Q: What does DFT-r2SCAN give for B1 N2 Na3 (space group P4_2/mnm, No. 136)?
A: The unit-cell volume (Z = 2) is 165.1 Å³.

Q: What does DFT-r2SCAN give for Fe4 Ge1 Mo4 Si3 (space group Pmn2_1, No. 31)?
A: The unit-cell volume (24 atoms) is 318.5 Å³ and the volume per atom is 13.27 Å³.

Q: What does HISS+SOC give for Al1 N5 Sc4 (space group I4/m, No. 87)?
A: The unit-cell volume is 213.6 Å³ and the number of atoms in the cell is 20.

Q: What does DFT-r2SCAN give for BaNb3O7N (space group Cm)?
A: The unit-cell volume (Z = 4) is 717.6 Å³.

Q: What does DFT-r2SCAN give for K2CN2 (dipotassium cyanamide) (space group Cmc2_1, No. 36)?
A: The unit-cell volume (20 atoms) is 388.0 Å³.

Q: What does DFT-r2SCAN give for Ag2 In2 Se3 Te1 (space group C2, No. 5)?
A: The unit-cell volume is 471.7 Å³ and the number of formula units Z is 2.

Q: What does DFT-r2SCAN give for Ca2 O3 Zn1 (space group Cc, No. 9)?
A: The unit-cell volume is 368.0 Å³, the number of formula units Z is 4 and the volume per atom is 15.33 Å³.

Q: What does BLYP give for BaPtIn3 (space group I4mm)?
A: The unit-cell volume is 300.0 Å³ and the number of formula units Z is 2.

Task: estimate the DFT-r2SCAN result for Li1 O6 Sr3 Tc1 (space group R-3c, No. 167).
Answer: unit-cell volume (hexagonal axes, 66 atoms) 898.9 Å³ and volume per atom 13.62 Å³

Task: estimate the DFT-HSE06 result for Ge2SeS (space group R3m).
Answer: unit-cell volume (hexagonal axes, 12 atoms) 269.3 Å³ and volume per atom 22.44 Å³

Q: What does PET-OMat-S (machine-learned potential) give for V6CoSi7 (space group P4/mmm)?
A: The unit-cell volume is 175.3 Å³ and the number of formula units Z is 1.

Task: estimate the DFT (LDA) result for C3 Ta1 Zr2 (space group P-3m1, No. 164).
Answer: unit-cell volume 70.77 Å³ and number of atoms in the cell 6